Zr2RuHg (P4/mmm) was studied in GGA-PBEsol, where its unit cell volume equals 75.71 Å³ and its number of formula units Z equals 1.
Within vdW-DF-cx, PtAl3 (P-3m1) is found to have a unit cell volume (4 atoms) of 62.67 Å³.
Within GGA-PBEsol, ScPd2Cu (P4/mmm) is found to have a unit cell volume of 58.49 Å³ and a number of atoms in the cell of 4.
TiPtAl (P63/mmc) was studied in r²SCAN, where its unit cell volume equals 91.86 Å³ and its number of atoms in the cell equals 6.
Within GGA-PBEsol, AlInGa2S6 (R3) is found to have a unit cell volume (hexagonal axes) of 563.5 Å³ and a number of atoms in the cell of 30.
ordered Si0.5Ge0.5 (P3m1) was studied in GGA-PBEsol, where its unit cell volume equals 170.1 Å³ and its number of atoms in the cell equals 8.
Zn2MoO4(SeO3) (P21) was studied in SCAN, where its unit cell volume equals 302.9 Å³, its number of formula units Z equals 2 and its volume per atom equals 13.77 Å³.
ScHfSi (P4/nbm) was studied in r²SCAN, where its unit cell volume equals 1393 Å³, its number of atoms in the cell equals 72 and its volume per atom equals 19.35 Å³.
Within SevenNet-0 (machine-learned potential), Sr2PdO3 (Immm) is found to have a unit cell volume (Z = 2) of 186.9 Å³.
Cu10Hg2Sb4S13 (I-42m) was studied in SevenNet-l3i5+D3(BJ) (machine-learned potential), where its unit cell volume equals 1116 Å³ and its number of atoms in the cell equals 58.
Within HSE, La2PSb (P4/mmm) is found to have a unit cell volume of 125.5 Å³ and a number of atoms in the cell of 4.
Co2MnGe (Cmcm) was studied in r²SCAN, where its unit cell volume equals 185.8 Å³ and its number of atoms in the cell equals 16.
Within PET-MAD-S 1.6 (machine-learned potential), La3HfSc2Ga6 (Cmmm) is found to have a unit cell volume of 535.5 Å³, a number of formula units Z of 2 and a volume per atom of 22.31 Å³.
Within r²SCAN, RuRh3Al4 (Pmmm) is found to have a unit cell volume (Z = 1) of 105.4 Å³.
BaTiSb2 (Cmcm) was studied in r²SCAN, where its unit cell volume (16 atoms) equals 510.8 Å³ and its volume per atom equals 31.92 Å³.
Hf2CoGe2 (P4/mbm) was studied in r2SCAN+rVV10, where its unit cell volume (10 atoms) equals 161.2 Å³.
AcIrInSn2 (P4/nmm) was studied in r²SCAN, where its unit cell volume equals 258.8 Å³, its number of atoms in the cell equals 10 and its volume per atom equals 25.88 Å³.
NbW3Se6Te2 (Pm) was studied in PBE+D3(BJ), where its unit cell volume (12 atoms) equals 255.1 Å³.
Li2Ge3ON4 (Pca21) was studied in r2SCAN+rVV10, where its unit cell volume (Z = 4) equals 435.6 Å³.
Ga3N2Sb (P3m1) was studied in GGA-PBEsol, where its unit cell volume equals 95.92 Å³ and its number of atoms in the cell equals 6.
ordered GaP0.5Sb0.5 (P-4m2) was studied in GGA-PBE, where its unit cell volume (4 atoms) equals 100.7 Å³.
Within HSE, LiO (C2/m) is found to have a unit cell volume (8 atoms) of 70.59 Å³ and a volume per atom of 8.824 Å³.
Within HSE06+D3, Ge3Se5F2 (I-4) is found to have a unit cell volume of 1880 Å³ and a number of formula units Z of 8.
Hf2WSb (P4/mmm) was studied in PET-OMat-S (machine-learned potential), where its unit cell volume (4 atoms) equals 80.30 Å³.
Within r2SCAN+rVV10, Cd2Ga3P3Se2 (P63/mmc) is found to have a unit cell volume of 459.4 Å³ and a number of atoms in the cell of 20.
Within GGA-PBEsol, K3RbNa4Te4 (P-43m) is found to have a unit cell volume (12 atoms) of 467.3 Å³.
Ge5Si (I-4m2) was studied in r²SCAN, where its unit cell volume (Z = 2) equals 268.5 Å³ and its volume per atom equals 22.38 Å³.
Within GGA-PBE, Cs2Sn2O3 (I213) is found to have a unit cell volume of 768.9 Å³ and a number of atoms in the cell of 28.
Within r²SCAN, Tl2Mg2S3 (R-3m) is found to have a unit cell volume (hexagonal axes) of 495.2 Å³ and a number of atoms in the cell of 21.
Within PET-OMat-S (machine-learned potential), TiWCu (P4/nmm) is found to have a unit cell volume (6 atoms) of 88.74 Å³.
ScAuAg (P4/mmm) was studied in GGA-PBEsol, where its unit cell volume (6 atoms) equals 107.3 Å³ and its volume per atom equals 17.88 Å³.
MnCrF4 (I41md) was studied in r2SCAN+U, where its unit cell volume equals 321.1 Å³ and its number of atoms in the cell equals 24.